formula & symmetry & functional & result \\
\hline
MoMn$_{2}$Co intermetallic & Fm$\bar{3}$m & r2SCAN meta-GGA & mean Bader basin volume (Mo) 15.5 Å³; mean Bader basin volume (Mn) 11.3 Å³; mean Bader basin volume (Co) 12.9 Å³ \\
calcium yttrium selenide (CaY$_{3}$Se$_{4}$) & Cmmm & r2SCAN meta-GGA & mean Bader basin volume (Ca) 13.4 Å³; mean Bader basin volume (Y) 16.3 Å³; mean Bader basin volume (Se) 32.9 Å³ \\
Ir5Ga6 & Immm & r2SCAN meta-GGA & mean Bader basin volume (Ir) 18.8 Å³; mean Bader basin volume (Ga) 11.1 Å³ \\
sodium barium cobalt fluoride (NaBaCoF$_{6}$) & P2$_{1}$/c & r²SCAN+U & mean Bader basin volume (Na) 8.5 Å³; mean Bader basin volume (Ba) 24.2 Å³; mean Bader basin volume (Co) 7.2 Å³; mean Bader basin volume (F) 15.6 Å³ \\
Ba$_{5}$Mg$_{4}$Ga$_{4}$ intermetallic & I4/m & r2SCAN meta-GGA & mean Bader basin volume (Ba) 34.4 Å³; mean Bader basin volume (Mg) 12.3 Å³; mean Bader basin volume (Ga) 48.2 Å³ \\
La2Rh4GaGe3 & P-4m2 & r2SCAN meta-GGA & mean Bader basin volume (La) 20.8 Å³; mean Bader basin volume (Rh) 20.1 Å³; mean Bader basin volume (Ga) 14.6 Å³; mean Bader basin volume (Ge) 16.5 Å³ \\
rubidium mercury zinc fluoride (Rb$_{3}$Hg$_{2}$ZnF$_{9}$) & P$\bar{3}$m1 & r2SCAN meta-GGA & mean Bader basin volume (Rb) 25.2 Å³; mean Bader basin volume (Hg) 17.3 Å³; mean Bader basin volume (Zn) 8.4 Å³; mean Bader basin volume (F) 14.9 Å³ \\
NiInNbSe3 & P21/m & r2SCAN meta-GGA & mean Bader basin volume (Ni) 12.5 Å³; mean Bader basin volume (In) 28.6 Å³; mean Bader basin volume (Nb) 13.4 Å³; mean Bader basin volume (Se) 27.4 Å³ \\
C$_{3}$H$_{3}$O$_{3}$F$_{4}$ & C2/c & r²SCAN+rVV10 & mean Bader basin volume (C) 4.3 Å³; mean Bader basin volume (H) 1.5 Å³; mean Bader basin volume (O) 17.5 Å³; mean Bader basin volume (F) 14.4 Å³ \\
rubidium beryllium oxide (Rb$_{4}$Be$_{3}$O$_{5}$) & C2/c & r2SCAN meta-GGA & mean Bader basin volume (Rb) 24.6 Å³; mean Bader basin volume (Be) 1.6 Å³; mean Bader basin volume (O) 18.6 Å³ \\
Ca2Pd4Sn3As & P-4m2 & r2SCAN meta-GGA & mean Bader basin volume (Ca) 15.1 Å³; mean Bader basin volume (Pd) 23.3 Å³; mean Bader basin volume (Sn) 23.7 Å³; mean Bader basin volume (As) 23.0 Å³ \\
copper gold chloride (Cu$_{2}$AuCl$_{6}$) & C2/c & r²SCAN+U+rVV10 & mean Bader basin volume (Cu) 13.3 Å³; mean Bader basin volume (Au) 19.3 Å³; mean Bader basin volume (Cl) 26.5 Å³ \\
Mn(BF4)2 & Pnma & r²SCAN+U & mean Bader basin volume (Mn) 10.0 Å³; mean Bader basin volume (B) 1.0 Å³; mean Bader basin volume (F) 14.1 Å³ \\
AgInSn$_{2}$ intermetallic & R3m & r2SCAN meta-GGA & mean Bader basin volume (Ag) 22.2 Å³; mean Bader basin volume (In) 26.6 Å³; mean Bader basin volume (Sn) 27.8 Å³ \\
tetragonal Ba$_{2}$YCu$_{3}$O$_{6}$ & - & r2SCAN meta-GGA & mean Bader basin volume (Ba) 23.6 Å³; mean Bader basin volume (Y) 11.8 Å³; mean Bader basin volume (Cu) 13.8 Å³; mean Bader basin volume (O) 12.6 Å³ \\
manganese iron boride (MnFeB) & Cmcm & r2SCAN meta-GGA & mean Bader basin volume (Mn) 9.3 Å³; mean Bader basin volume (Fe) 11.6 Å³; mean Bader basin volume (B) 7.6 Å³ \\
Ba$_{2}$Co$_{4}$O$_{7}$Cl & P$\bar{1}$ & r²SCAN+U & mean Bader basin volume (Ba) 25.3 Å³; mean Bader basin volume (Co) 8.1 Å³; mean Bader basin volume (Cl) 37.6 Å³; mean Bader basin volume (O) 11.9 Å³ \\
V$_{2}$FeAl intermetallic & I4/mmm & r2SCAN meta-GGA & mean Bader basin volume (V) 12.6 Å³; mean Bader basin volume (Fe) 16.3 Å³; mean Bader basin volume (Al) 11.2 Å³ \\
PbHfCl6 & P-31c & r²SCAN+rVV10 & mean Bader basin volume (Pb) 24.4 Å³; mean Bader basin volume (Hf) 11.5 Å³; mean Bader basin volume (Cl) 32.8 Å³ \\
KLuP2O7 & P21/c & r2SCAN meta-GGA & mean Bader basin volume (K) 21.4 Å³; mean Bader basin volume (Lu) 11.9 Å³; mean Bader basin volume (P) 2.8 Å³; mean Bader basin volume (O) 17.3 Å³ \\
La2ScCu & P4mm & r2SCAN meta-GGA & mean Bader basin volume (La) 32.6 Å³; mean Bader basin volume (Sc) 16.5 Å³; mean Bader basin volume (Cu) 26.1 Å³ \\
C12H12BrIO2 & No. 2 & r²SCAN+rVV10 & mean Bader basin volume (C) 9.9 Å³; mean Bader basin volume (H) 6.4 Å³; mean Bader basin volume (O) 15.3 Å³; mean Bader basin volume (I) 48.6 Å³; mean Bader basin volume (Br) 37.0 Å³ \\
monoclinic NiP$_{2}$ & C2/c & r2SCAN meta-GGA & mean Bader basin volume (Ni) 12.4 Å³; mean Bader basin volume (P) 15.8 Å³ \\
iron silicide (Fe$_{2}$Si$_{3}$) & P$\bar{4}$c2 & r2SCAN meta-GGA & mean Bader basin volume (Fe) 11.8 Å³; mean Bader basin volume (Si) 11.6 Å³ \\
Pd$_{6}$AgZn$_{2}$ intermetallic & Fmmm & r2SCAN meta-GGA & mean Bader basin volume (Pd) 16.0 Å³; mean Bader basin volume (Ag) 14.7 Å³; mean Bader basin volume (Zn) 11.1 Å³ \\
C$_{14}$H$_{18}$CuN$_{4}$O$_{14}$ & P$\bar{1}$ & r²SCAN+rVV10 & mean Bader basin volume (N) 9.1 Å³; mean Bader basin volume (H) 3.9 Å³; mean Bader basin volume (Cu) 9.6 Å³; mean Bader basin volume (C) 8.8 Å³; mean Bader basin volume (O) 16.2 Å³ \\
KBaTaO4 & I4mm & r2SCAN meta-GGA & mean Bader basin volume (K) 17.9 Å³; mean Bader basin volume (Ba) 24.1 Å³; mean Bader basin volume (Ta) 9.0 Å³; mean Bader basin volume (O) 14.5 Å³ \\
MnSn3 & P-1 & r2SCAN meta-GGA & mean Bader basin volume (Mn) 14.6 Å³; mean Bader basin volume (Sn) 27.4 Å³ \\
MoRu$_{3}$ intermetallic & Pmmn & r2SCAN meta-GGA & mean Bader basin volume (Mo) 12.7 Å³; mean Bader basin volume (Ru) 14.5 Å³ \\
C$_{10}$H$_{12}$N$_{2}$O$_{4}$S & P$\bar{1}$ & r²SCAN+rVV10 & mean Bader basin volume (C) 8.3 Å³; mean Bader basin volume (H) 5.6 Å³; mean Bader basin volume (O) 14.8 Å³; mean Bader basin volume (N) 16.1 Å³; mean Bader basin volume (S) 24.3 Å³ \\
TaWCo$_{6}$ intermetallic & P$\bar{6}$m2 & r2SCAN meta-GGA & mean Bader basin volume (Ta) 12.3 Å³; mean Bader basin volume (W) 13.9 Å³; mean Bader basin volume (Co) 11.3 Å³ \\
SbAsO4 & P21/c & r2SCAN meta-GGA & mean Bader basin volume (Sb) 16.9 Å³; mean Bader basin volume (As) 7.9 Å³; mean Bader basin volume (O) 14.7 Å³ \\